Crystal  Space group  Case  Method  Remark  Surface electron affinity χ [eV]
K2MgH4  I4/mmm  (100) surface, 10.0 Å film  optB88-vdW  -  0.51
(130)-oriented orthorhombic LaCuZr2N4 surface  Cmcm  half a plane of Cu termination above LaN, from the bulk band edges  HSE  -  2.78
(011)-oriented orthorhombic AgC2N3 surface  Pnma  CN2 termination above AgC, from the bulk band edges  HSE  -  2.20
(100)-oriented beta-TeO2 surface  -  Te termination above O, from the bulk band edges  HSE  -  2.37
(001)-oriented tetragonal Zn3BeS4 surface  I-42m  half a plane of Zn termination above 2 S, from the bulk band edges  r²SCAN  -  2.44
(100)-oriented tetragonal MgZn2SSe2 surface  I-4m2  9.9 Å thin film  r2SCAN-L  -  3.54
orthorhombic MnFeO(BO3)  Pnma  (110) facet, half a plane of O termination above O, from the bulk band edges  r2SCAN+U  -  3.92
(110)-oriented cubic Nd3Au3Bi4 surface  I-43d  NdAu termination above Bi, from the bulk band edges  r2SCAN+rVV10  4f levels left out  3.71